DFT results

Al3P2As (Imm2) / PET-MAD-S 1.6 (machine-learned potential) / bulk modulus B: 75 GPa
Si / GW (G0W0@LDA) / calculated Eg: 1.18 eV [experiment: band gap = 1.12 eV (cubic, 298 K)]
As2O3 (Pc) / r2SCAN+D4 / density ρ: 4.56 g/cm^3 [experiment: As2O3 (phase not stated): density = 3.865 g/cm³ (289 K, specific gravity 60/60 F)]
CaAuAs (P-62m) / PET-OMAD / temperature derivative of pressure at constant volume and 300 K from a machine-learned interatomic potential: 5.40 MPa/K
Cs3Co4O12 (P-6m2) / r2SCAN / site magnetic moment (max.): 1.18 Bohr magnetons / magnetization: 0.32 T / magnitude of the spin polarization at the Fermi level: 100 % / ferromagnetic stabilization energy relative to the lowest competing magnetic order: 0.0 meV per magnetic atom
ThGe2As4 (Cccm) / r2SCAN / density ρ: 6.51 g/cm^3 / cohesive energy Ec: 4.04 eV atom⁻¹ / Fermi-level density of states: 0.081 per eV per atom
Cs2HgO2 (I4/mmm) / HSE06 / calculated minimum direct band gap: 3.69 eV / density ρ: 5.71 g/cm^3 / signed distance to the hull of all other phases (positive above): -224 meV/atom
Mg4MoSiO9 (P-4m2) / PBE / calculated minimum direct band gap: 3.53 eV